Calculated properties

- trigonal PtSn$_{2}$Zr$_{2}$S$_{10}$ [P$\bar{3}$m1]: HSE06+D3(BJ) (remark: without LO-TO splitting) highest-frequency Γ mode without LO–TO splitting 384 cm^-1
- tetragonal AgDyTe$_{2}$ [P$\bar{4}$2$_{1}$m]: r²SCAN (remark: 4f moments left out) magnetic moment 0.00 Bohr magnetons per atom
- CdZnTeSe [R3m]: AMSET without the carriers' screening of phonons (r2SCAN's bands fitted to HSE06's, with spin-orbit coupling) μ$_{p}$ at 600 K from AMSET 31 cm²/(V s), p-type PF_max (AMSET, 600 K) 9.2 μW/(cm K²), S (AMSET, p = 10¹⁹ cm⁻³, T = 600 K) 315 μV K⁻¹, maximum p-type thermoelectric figure of merit at 600 K (assumed κ$_{L}$) 0.34, second-best-axis μ$_{p}$ at 600 K computed with AMSET 42 cm²/(V s), 1/τ$_{POP}$ (holes, pure crystal, 600 K) 113.3 per ps
- AgScTe2 [P-4m2]: PBEsol lowest zone-center optical phonon frequency (negative if imaginary) 20.77 cm^-1
- trigonal Ir$_{2}$PdF$_{9}$ [P321]: r²SCAN bulk modulus 37 GPa
- cubic ZnRhCrTi [F$\bar{4}$3m]: r²SCAN bulk modulus 165 GPa
- cubic Sn$_{16}$AuBa$_{2}$ [Fd$\bar{3}$m]: r²SCAN theoretical density 5.64 g/cc, E$_{hull}$ (compound itself excluded from the hull) 45 meV/atom, cohesion energy 3.35 eV atom⁻¹, Fermi-level density of states 0.18 per eV per atom
- cubic PdRb$_{2}$F$_{6}$ [Fm$\bar{3}$m], $\mathrm{Ba_{Rb}}$ center, at the defect's most favorable μ limit: r2SCAN with HSE06 band edges (remark: further charges may be stable; Its formation energy is below zero at every Fermi level, so either the crystal takes up this defect in bulk, or a competing phase that would limit it isn't listed) formation energy (charge +1, Fermi level at VBM) -2.79 eV, formation energy (charge 0, Fermi level at VBM) -0.54 eV
- rhombohedral ordered Cd$_{0.2}$Zn$_{0.8}$Te [R$\bar{3}$m]: r²SCAN enthalpy of formation -0.25 eV atom⁻¹
- trigonal SnHf$_{2}$Se$_{4}$Te$_{2}$ [P3m1]: r²SCAN (remark: doubtful: it includes the strain energy of another functional's geometry) enthalpy of formation -1.01 eV atom⁻¹
- triclinic SnPF$_{7}$ [P1]: r2SCAN+rVV10 average QTAIM charge of Sn 1.71 e, average QTAIM charge of P 4.00 e, average QTAIM charge of F -0.82 e
- wurtzite aluminium phosphide, mobile holes (h⁺): r2SCAN + SOC Seebeck coefficient (1e+18 cm⁻³ doping, 600 K) 646 μV K⁻¹, Seebeck coefficient (1e+19 cm⁻³ doping, 600 K) 448 μV K⁻¹, Seebeck coefficient (1e+20 cm⁻³ doping, 600 K) 257 μV K⁻¹, Seebeck coefficient (1e+21 cm⁻³ doping, 600 K) 104 μV K⁻¹
- tetragonal NiFeTi$_{4}$ [P4/mmm]: HSE12 volume per atom 14.1 Å³/atom
- Ga$_{0.75}$Al$_{0.25}$Sb/InSb$_{0.3125}$P$_{0.6875}$ heterojunction, strained to GaSb (001): HSE06 + SOC E$_{v}$(Ga0.75Al0.25Sb) - E$_{v}$(InSb0.3125P0.6875) 0.339 eV, computed bandgap of Ga0.75Al0.25Sb 0.880 eV
- akimotoite (MgSiO3) [R-3]: LAK unit-cell edge length a 4.737 Å, unit-cell parameter c 13.556 Å [observed: a = 4.746, c = 13.511 Å (akimotoite (ilmenite type), 298 K, X-ray diffraction)]
- monoclinic BiAcK$_{2}$Te$_{4}$ [P2/m]: r2SCAN+rVV10 volume per atom 38.7 Å³/atom